{"formula": "Mg2BeTe3", "sg": "Cc", "xc": "r2SCAN+D3(BJ)-ATM", "unit cell volume (Z = 4) [Å³]": 701.7}
{"formula": "TaTiGe2Si2", "sg": "C2/m, no. 12", "xc": "HSE06", "volume of the unit cell (12 atoms) [Å³]": 181.9, "volume per atom [Å³]": 15.16}
{"formula": "Sb2O5", "sg": "C2/c", "xc": "BLYP", "unit cell volume (Z = 4) [Å³]": 351.7}
{"formula": "CuP2", "sg": "P2_1/c, no. 14", "xc": "HSEsol", "cell volume V [Å³]": 188.6, "number of atoms in the cell": 12}